Calculated properties

We ran DFT (r2SCAN) on C15 Be2Cu and found that its reflectance at 450 nm is 44 %, its reflectance at 550 nm is 44 %, its reflectance at 633 nm is 51 % and its reflectance at 650 nm is 53 %.